When RuZr₂Ge₂ [P4/mbm, #127] is calculated with PET-MAD-S 1.6 (machine-learned potential), the C44 is 85.07 GPa, the VRH Poisson's ratio is 0.340, the longitudinal sound velocity v_l (polycrystalline) is 5.265 km/s, the isotropic aggregate V_S is 2.590 km/s and the θ_D^el is 333.7 K.

When NiLiSbO₄ [P4₁22, #91] is calculated with r2SCAN+rVV10, the total magnetic moment per atom is 0.00 μB/atom.

When BiTeSe₃ [P2₁/m, #11] is calculated with r2SCAN+SOC (remark: The undoped crystal's own electrons and holes change the coefficient by 10 μV/K or more up to 10²¹ per cm³ at 300 K, up to 10²¹ at 600 K and up to 10²¹ at 900 K, and the second set's often at heavier doping and lower temperature too. Those values, of which some even have their sign reversed, hang on the overlap, and on giving electrons and holes the same relaxation time. r2SCAN can close a real gap. HSE06 gives these bands no gap), the σ_3/τ (undoped, 300 K) is 20 ×10¹⁸ per Ω m s, the σ_3/τ (undoped, 600 K) is 18 ×10¹⁸ per Ω m s and the σ_3/τ (undoped, 900 K) is 17 ×10¹⁸ per Ω m s.

We ran r2SCAN on Ca3Pt2Ga9 [Immm] and found that its ε_2^inter(0.5 eV) is 41, its ε_2^inter(0.75 eV) is 55, its ε_2^inter(1 eV) is 42, its ε_2^inter(1.25 eV) is 36, its ε_2^inter(1.5 eV) is 33 and its ε_2^inter(2 eV) is 21.

We ran PBEsol on NaZnP [P4/nmm] (remark: without LO-TO splitting) and found that its highest phonon wavenumber at q = 0 (without LO–TO splitting) is 296 cm⁻¹.

We ran r2SCAN on Pt₄PdCo₃ [Cmmm, #65] and found that its total magnetic moment per atom is 1.01 μB/atom.

We ran HSE06 on SnZn₂AgSr [Imm2, #44] and found that its heat of formation is -0.27 eV/atom.

We ran r2SCAN+rVV10 with HSE06 band edges on the hexagonal Pt₂Si₃ (101̄0)/cubic MgS (100) interface (remark: this method failed a lab check: a barrier's change between two metals on one substrate) and found that its barrier height Φ_Bn is 1.56 eV and its barrier height Φ_Bp is 2.27 eV.

When SmNaSe₂ [R3̄m, #166] is calculated with r2SCAN+rVV10, the volume per atom is 26.1 Å^3/atom.

We ran HSE06+D3 on VPtSbS₆ [P1̄, #2] and found that its calculated minimum vertical gap between the valence and conduction bands is 1.50 eV and its ρ is 5.39 g cm⁻³.

We ran r2SCAN+rVV10 on tetragonal BaO₂ (110) with an orthorhombic Y₃GaO₆ (110) overlayer and found that its work of interfacial separation is 0.92 J/m², its shortest interatomic distance across the interface is 2.32 angstrom and its interface dipole (ID) is 0.91 eV.

When C₇H₅NO₅ [P1̄, #2] (+1.6% (100) biaxial strain, out-of-plane dimension fixed) is calculated with r2SCAN+D3(BJ), the orientationally averaged effective hole mass (harmonic average) is 3.222 m0.

When VTaTiO₆ [P4₂nm, #102] is calculated with r2SCAN+U, the total magnetic moment per atom is 0.00 μB/atom.

When an interstitial H atom in wurtzite beryllium telluride (growth conditions giving the lowest defect formation energy) is calculated with r2SCAN with HSE06 band edges, the E_form (E_F at midgap) is 1.56 eV.

We ran r2SCAN on PtRu₂V [P4/mmm, #123] and found that its average Bader volume of V is 9.0 Å3, its average Bader volume of Ru is 14.5 Å3 and its average Bader volume of Pt is 17.0 Å3.

We ran r2SCAN+SOC on NbO₅As [Pnma, #62] and found that its valence-band spin splitting is 0.00 meV, its spin-splitting coefficient α_VB is 0.00 eV Å, its magnitude of the conduction-band spin splitting is 0.00 meV and its conduction band spin splitting parameter α_c is 0.00 eV Å.

We ran PBEsol on WZrTa₂C₂ [P3m1, #156] (remark: doubtful) and found that its electron-phonon resistivity at 300 K is 50.5 uOhm cm.

When Sr₂TeI₂ [P3̄m1, #164] is calculated with LDA (remark: without LO-TO splitting), the highest phonon wavenumber at q = 0 (without LO–TO splitting) is 156 cm⁻¹.

When AuTaZr [P4/nmm, #129] is calculated with r2SCAN, the heat of formation is -0.34 eV/atom.

We ran r2SCAN on Ru₂LuP₂ [I4/mmm, #139] and found that its volume per atom is 15.2 Å^3/atom.

When Ir₈Ca₄P₇ [P2₁/m, #11] is calculated with r2SCAN, the C11 is 268 GPa, the C12 is 134 GPa, the C13 is 129 GPa, the C22 is 260 GPa, the C23 is 126 GPa and the C33 is 260 GPa.

We ran r2SCAN on GaZnNi [Pmmm, #47] and found that its DOS near E_F (about ±0.2 eV) is 0.361 states/eV per atom and its average Fermi velocity is 7.279 10⁵ m/s.

When AlZr6Nb6N15 [C2/m] is calculated with r2SCAN, the ρ is 6.81 g cm⁻³, the atomisation energy per atom is 6.65 eV/atom and the electronic density of states at the Fermi level N(E_F) is 0.299 per eV per atom.

When Pb₃SeTe₂ [P3̄m1, #164] is calculated with PBEsol, the volume per atom is 31.7 Å^3/atom.